First-principles data

Task: estimate the r2SCAN meta-GGA result for Mg1 Ni4 Si2 (I4/mcm, No. 140).
Answer: NN Ni–Si separation 2.30 Å and NN Mg–Ni separation 2.71 Å